Computed values

With PBE, we obtain for CuAu-ordered AlGaAs<sub>2</sub> (#115) a cell volume V of 95.16 Å³ and a number of formula units Z of 1.